Simulation summary

1. wurtzite-derived BeSiN2: r2SCAN frequency of the most intense IR-active phonon from 770 to 1250 cm⁻¹ 783 cm^-1, intensity of the strongest IR band in the 770–1250 cm⁻¹ region relative to the total IR intensity at all frequencies 16 %, maximum IR mode intensity (770–1250 cm⁻¹) 727 km/mol per formula unit, summed intensity of all IR-active modes within 770–1250 cm⁻¹ per unit volume 65.24 km/mol per Å³